First-principles data

At the DFT (PBEsol) level, TaW2Mo [F-43m] shows a volume of the conventional unit cell of 255.6 Å³ and a number of atoms in the cell of 16.
At the PET-OMat-S (machine-learned potential) level, CsGaNH [P3m1] shows a unit cell volume (4 atoms) of 67.94 Å³ and a volume per atom of 16.98 Å³.